{"formula": "V4SnGeN2", "sg": "P-6m2", "xc": "r²SCAN", "total spin magnetic moment with spin-orbit coupling [μB per formula unit]": 0.37}
{"formula": "LaCo6Sn4", "sg": "P-6m2", "xc": "r²SCAN", "total spin magnetic moment with spin-orbit coupling [μB per formula unit]": 8.93}
{"formula": "Sn2Mo15S19", "sg": "P6_3/m", "xc": "r²SCAN", "total spin magnetic moment with spin-orbit coupling [μB per formula unit]": 1.57}
{"formula": "La3GeSb", "sg": "Cmcm", "xc": "r²SCAN+rVV10", "total spin magnetic moment with spin-orbit coupling [μB per formula unit]": 1.00}
{"formula": "Ti5WGa4", "sg": "P4/mmm", "xc": "r²SCAN", "total spin magnetic moment with spin-orbit coupling [μB per formula unit]": 0.85}
{"formula": "Ni13Au3", "sg": "Amm2", "xc": "r²SCAN", "total spin magnetic moment with spin-orbit coupling [μB per formula unit]": 9.48}
{"formula": "Ni6SbAs", "sg": "P4/mmm", "xc": "r²SCAN", "total spin magnetic moment with spin-orbit coupling [μB per formula unit]": 0.11}
{"formula": "CaCo4Sn4Ge2", "sg": "I-42m", "xc": "r²SCAN", "total spin magnetic moment with spin-orbit coupling [μB per formula unit]": 0.15}
{"formula": "W2Cr3Ge", "sg": "R-3m", "xc": "r²SCAN", "total spin magnetic moment with spin-orbit coupling [μB per formula unit]": 0.08}
{"formula": "Ta2Se3", "sg": "C2/m", "xc": "r²SCAN", "total spin magnetic moment with spin-orbit coupling [μB per formula unit]": 0.08}
{"formula": "LaHfNi10", "sg": "Pmmm", "xc": "r²SCAN", "total spin magnetic moment with spin-orbit coupling [μB per formula unit]": 3.28}
{"formula": "Am6Mg7H26", "sg": "C2/m", "xc": "r²SCAN", "total spin magnetic moment with spin-orbit coupling [μB per formula unit]": 41.14}
{"formula": "La5Mg4Sn", "sg": "P4/mmm", "xc": "r²SCAN", "total spin magnetic moment with spin-orbit coupling [μB per formula unit]": 0.18}
{"formula": "La5Pb4", "sg": "Pnma", "xc": "r²SCAN", "total spin magnetic moment with spin-orbit coupling [μB per formula unit]": 0.67}
{"formula": "La3GaSb", "sg": "P21/m", "xc": "r²SCAN+rVV10", "total spin magnetic moment with spin-orbit coupling [μB per formula unit]": 1.52}
{"formula": "Y4IrTe", "sg": "Pnma", "xc": "r²SCAN", "total spin magnetic moment with spin-orbit coupling [μB per formula unit]": 0.35}
{"formula": "LaIr2Sb2", "sg": "P4/nmm", "xc": "r²SCAN", "total spin magnetic moment with spin-orbit coupling [μB per formula unit]": 0.33}
{"formula": "Ba8AgAu2", "sg": "C2/m", "xc": "r²SCAN", "total spin magnetic moment with spin-orbit coupling [μB per formula unit]": 0.31}
{"formula": "Rh5Ga2Sb", "sg": "Pbam", "xc": "r²SCAN", "total spin magnetic moment with spin-orbit coupling [μB per formula unit]": 0.17}
{"formula": "V12Al3Sb", "sg": "Pmmm", "xc": "r²SCAN", "total spin magnetic moment with spin-orbit coupling [μB per formula unit]": 0.41}
{"formula": "Ge2W9O27", "sg": "Cm", "xc": "r²SCAN+U", "total spin magnetic moment with spin-orbit coupling [μB per formula unit]": 0.99}
{"formula": "Sc7Ni2Te2", "sg": "Imm2", "xc": "r²SCAN", "total spin magnetic moment with spin-orbit coupling [μB per formula unit]": 0.79}
{"formula": "Ta3Fe8Ga", "sg": "P3m1", "xc": "r²SCAN", "total spin magnetic moment with spin-orbit coupling [μB per formula unit]": 15.80}
{"formula": "RbUTe2Cl", "sg": "P2_1/m", "xc": "r²SCAN+rVV10", "total spin magnetic moment with spin-orbit coupling [μB per formula unit]": 1.91}